a learned potential, harmonic, on a structure that the potential relaxed and DFT didn't predicts that Sr7Mg2Cd14SnAs16 in P-3m1 (element: Sn) has a first phononic band gap edge ratio from a machine-learned interatomic potential (upper/lower, 1 when there is no gap) of 1.14, a vibrational zero-point energy calculated with a machine learning force field of 23.6 meV atom⁻¹, a S_vib (298 K, MLIP) of 1616 J/(mol K), a Sn-projected average phonon frequency ⟨ω⟩ (ML potential) of 57 1/cm and a one-dimensional root-mean-square displacement of tin at 298 K (MLIP) of 0.178 Å.
a learned potential, harmonic, on a structure that the potential relaxed and DFT didn't predicts that Sc4PdZn3 in P4/mmm has a first phononic band gap edge ratio from a machine-learned interatomic potential (upper/lower, 1 when there is no gap) of 1, a vibrational zero-point energy calculated with a machine learning force field of 28.7 meV atom⁻¹ and a S_vib (298 K, MLIP) of 281.6 J/(mol K).
a learned potential, harmonic, on a structure that the potential relaxed and DFT didn't predicts that AuGe in Cmmm has a first phononic band gap edge ratio from a machine-learned interatomic potential (upper/lower, 1 when there is no gap) of 1, a vibrational zero-point energy calculated with a machine learning force field of 26.1 meV atom⁻¹ and a S_vib (298 K, MLIP) of 79.6 J/(mol K).
a learned potential, harmonic, on a structure that the potential relaxed and DFT didn't predicts that MoTeO6 in R-3 has a first phononic band gap edge ratio from a machine-learned interatomic potential (upper/lower, 1 when there is no gap) of 1.04, a vibrational zero-point energy calculated with a machine learning force field of 75.9 meV atom⁻¹ and a S_vib (298 K, MLIP) of 134.4 J/(mol K).
PET-OMat, harmonic, on a structure that the potential relaxed and DFT didn't gives HfMnSn2 in Pbam a first phononic band gap edge ratio from a machine-learned interatomic potential (upper/lower, 1 when there is no gap) of 1.06, a vibrational zero-point energy calculated with a machine learning force field of 24.5 meV atom⁻¹ and a S_vib (298 K, MLIP) of 157.6 J/(mol K).
PET-MAD, harmonic, on a structure that the potential relaxed and DFT didn't gives Ga(CO3)F in Pnma a first phononic band gap edge ratio from a machine-learned interatomic potential (upper/lower, 1 when there is no gap) of 1.43, a vibrational zero-point energy calculated with a machine learning force field of 99.7 meV atom⁻¹ and a S_vib (298 K, MLIP) of 96.6 J/(mol K).
PET-OMat, harmonic, on a structure that the potential relaxed and DFT didn't gives SrCa2In2N4 in P21/m a first phononic band gap edge ratio from a machine-learned interatomic potential (upper/lower, 1 when there is no gap) of 2.87, a vibrational zero-point energy calculated with a machine learning force field of 50.0 meV atom⁻¹ and a S_vib (298 K, MLIP) of 243.9 J/(mol K).
a learned potential, harmonic, on a structure that the potential relaxed and DFT didn't predicts that K4GeSe4 in Pnma has a first phononic band gap edge ratio from a machine-learned interatomic potential (upper/lower, 1 when there is no gap) of 1.14, a vibrational zero-point energy calculated with a machine learning force field of 23.2 meV atom⁻¹ and a S_vib (298 K, MLIP) of 379.8 J/(mol K).
a learned potential, harmonic, on a structure that the potential relaxed and DFT didn't gives CsAuGe2Cl6 in Pa-3 a first phononic band gap edge ratio from a machine-learned interatomic potential (upper/lower, 1 when there is no gap) of 1.13, a vibrational zero-point energy calculated with a machine learning force field of 28.6 meV atom⁻¹ and a S_vib (298 K, MLIP) of 420 J/(mol K).
a learned potential, harmonic, on a structure that the potential relaxed and DFT didn't gives Lu2Ta3N4 in P63/mmc a first phononic band gap edge ratio from a machine-learned interatomic potential (upper/lower, 1 when there is no gap) of 2.24, a vibrational zero-point energy calculated with a machine learning force field of 61.1 meV atom⁻¹ and a S_vib (298 K, MLIP) of 198.9 J/(mol K).
a learned potential, harmonic, on a structure that the potential relaxed and DFT didn't gives SiSeS in P21/c a first phononic band gap edge ratio from a machine-learned interatomic potential (upper/lower, 1 when there is no gap) of 1.26, a vibrational zero-point energy calculated with a machine learning force field of 50.0 meV atom⁻¹ and a S_vib (298 K, MLIP) of 84.0 J/(mol K).
a learned potential, harmonic, on a structure that the potential relaxed and DFT didn't gives Y6BeI12 in R-3 a first phononic band gap edge ratio from a machine-learned interatomic potential (upper/lower, 1 when there is no gap) of 1.11, a vibrational zero-point energy calculated with a machine learning force field of 21.4 meV atom⁻¹ and a S_vib (298 K, MLIP) of 882 J/(mol K).